formula	space group	system	functional	remark	result
Cr2Se2ClI	Pmm2	-	GW (G0W0@r2SCAN)	-	calculated electronic band gap 1.52 eV
cubic Hf3N4	I-43d	+3% uniaxial strain along [110]	r²SCAN	-	lowest zone-centre optic mode frequency (negative when imaginary) 85.33 1/cm
MoWNb	P3m1, #156	-	r²SCAN	-	reflectance at a wavelength of 450 nm 60 %; reflectance at a wavelength of 550 nm 57 %; reflectance at a wavelength of 633 nm 60 %; reflectance at a wavelength of 650 nm 60 %
RuMn$_{7}$	Im$\bar{3}$m, #229	-	MACE-MPA-0 (machine-learned potential)	-	arithmetic mean of the Voigt and Reuss shear moduli 62.88 GPa; VRH-averaged elastic modulus E 151.7 GPa; elastic constant C$_{11}$ 110.0 GPa; elastic constant C$_{12}$ 73.97 GPa; elastic constant C$_{44}$ 135.1 GPa; Poisson's ratio ν$_{H}$ in the Hill approximation 0.206
C22H18CdN8O8	P-1	-	r2SCAN+rVV10 shifted to the HSE06 gap	-	photon energy at which the direct absorption coefficient reaches 1 μm⁻¹ 3.77 eV; calculated energy difference ΔE (absorption onset minus band gap) 0.00 eV; photon energy at which the direct absorption coefficient reaches 10 μm⁻¹ 3.84 eV; coefficient of direct absorption for 589 nm light 0.00 per μm; limiting efficiency of a 0.5-micrometre-thick solar cell based on the direct absorption spectrum 0.3 %
NpNiBaS$_{3}$	Cmcm, #63	-	r²SCAN	-	single-axis rms displacement u$_{rms}$ (Ba, 298 K) 0.105 Å; single-axis rms displacement u$_{rms}$ (Ni, 298 K) 0.102 Å; single-axis rms displacement u$_{rms}$ (Np, 298 K) 0.075 Å; single-axis rms displacement u$_{rms}$ (S, 298 K) 0.089 Å
Ir$_{3}$Rh$_{5}$	Pmm2, #25	-	r²SCAN	-	reflectance at a wavelength of 450 nm 78 %; reflectance at a wavelength of 550 nm 81 %; reflectance at a wavelength of 633 nm 80 %; reflectance at a wavelength of 650 nm 80 %
RbSbF$_{5}$	P1, #1	-	r2SCAN with spin-orbit coupling	-	electronic band gap E$_{g}$ at the r²SCAN+SOC level 3.77 eV
NiBi2	C2/m	-	r2SCAN+rVV10	-	N(E$_{F}$) including spin-orbit coupling 0.46 per eV per atom
o-hafnia	Pca2$_{1}$, #29	Ti$_{\mathrm{Hf}}$–Al$_{\mathrm{Hf}}$ pair	HSE06	Al_Hf–Ti_Hf(-8) may not be converged; some electrons of Al_Hf–Ti_Hf(-8) may be the host's own	association energy ((Al$_{\mathrm{Hf}}$–Ti$_{\mathrm{Hf}}$)$^{8-}$ from Al$_{\mathrm{Hf}}^{-}$ + Ti$_{\mathrm{Hf}}^{2-}$ + 5 e⁻, isolated defects minus complex) 0.31 eV
ZnCoZr$_{2}$	P4/mmm, #123	-	r²SCAN	-	density of states at the Fermi level 0.50 per eV per atom
AsF	P21	-	PET-MAD, harmonic, on a structure that the potential relaxed and DFT didn't	-	frequency of the softest zone-centre optic mode with a machine-learning interatomic potential (negative when imaginary) 2 1/cm; maximum phonon frequency at Γ from a machine-learned interatomic potential (no NAC) 700 1/cm; lowest cell-doubling zone-boundary phonon frequency (MLIP, imaginary modes shown as negative) 1 1/cm; highest phonon frequency from a machine-learned interatomic potential 700 1/cm
AlTiSc	P6$_{3}$/mmc, #194	-	r²SCAN	-	magnitude of e²qQ/h at the Ti site 18.6 MHz; highest NQR transition frequency for Ti 3.99 MHz; electric field gradient V$_{zz}$ at Al 0.91 ×10²¹ V/m²; asymmetry parameter η of the Al EFG tensor 0.00; magnitude of e²qQ/h at the Al site 3.23 MHz; highest NQR transition frequency for Al 0.970 MHz
ZrPt2Se4Te2	P3m1	-	r2SCAN+rVV10+SOC	-	electronic density of states near the Fermi level (within about 0.2 eV) 0.197 states/eV per atom
Mn$_{2}$NaSi$_{2}$Te$_{6}$	P$\bar{3}$1c, #163	-	r²SCAN	-	calculated electronic band gap 0.00 eV
GdVO3	Pnma	(001) surface, 10.5 Å film	HSE06	not the ground state; doubtful	conduction band minimum below the vacuum level 2.19 eV